Simulation summary

La4PdPt7Ag2Ga6 (#121) was studied in GGA-PBEsol, where its volume of the conventional unit cell equals 771.0 Å³ and its number of formula units Z equals 2.
Ni4GeSi3 (#6) was studied in GGA-PBEsol, where its volume of the conventional unit cell equals 97.19 Å³, its number of formula units Z equals 1 and its volume per atom equals 12.15 Å³.
Within SevenNet-l3i5 (machine-learned potential), ordered Ge0.2Si0.8 (#12) is found to have a volume of the conventional unit cell of 420.7 Å³ and a number of atoms in the cell of 20.
Within r2SCAN+rVV10, CsRb2InAs2 (#72) is found to have a volume of the conventional unit cell of 904.8 Å³, a number of atoms in the cell of 24 and a volume per atom of 37.70 Å³.
Within r2SCAN+rVV10, CsKSnI4 (I4mm) is found to have a volume of the conventional unit cell (Z = 2) of 684.7 Å³.
Within r2SCAN+rVV10, WSe5 (#160) is found to have a volume of the conventional unit cell (hexagonal axes, 18 atoms) of 402.3 Å³ and a volume per atom of 22.35 Å³.
Within r²SCAN, KAgPdBr6 (R3) is found to have a volume of the conventional unit cell (hexagonal axes) of 773.8 Å³, a number of formula units Z of 3 and a volume per atom of 28.66 Å³.
Sr2PdIn3 (#8) was studied in r²SCAN, where its volume of the conventional unit cell equals 332.5 Å³ and its number of atoms in the cell equals 12.
Within MACE-MPA-0 (machine-learned potential), LaIrGe3 (I4mm) is found to have a volume of the conventional unit cell (Z = 2) of 203.1 Å³.
Within r²SCAN, K2PtBr4 (potassium bromoplatinite) (#123) is found to have a volume of the conventional unit cell (7 atoms) of 237.8 Å³.
Within GGA-PBE, Pt3PdSi4 (#6) is found to have a volume of the conventional unit cell (8 atoms) of 122.6 Å³.
Hf2ZrPd3Zn6 (#44) was studied in r²SCAN, where its volume of the conventional unit cell (Z = 2) equals 381.1 Å³ and its volume per atom equals 15.88 Å³.
Sc4Co7Ge6 (Im-3m) was studied in r²SCAN, where its volume of the conventional unit cell equals 475.7 Å³ and its number of formula units Z equals 2.
TiNbSi4 (F222) was studied in MACE-MPA-0 (machine-learned potential), where its volume of the conventional unit cell equals 347.9 Å³ and its number of formula units Z equals 4.
PbCl4 (tetrachloroplumbane) (#217) was studied in GGA-PBE, where its volume of the conventional unit cell (10 atoms) equals 539.6 Å³.
Within r²SCAN, Cs2BaPu2O7 (#139) is found to have a volume of the conventional unit cell (Z = 2) of 451.0 Å³ and a volume per atom of 18.79 Å³.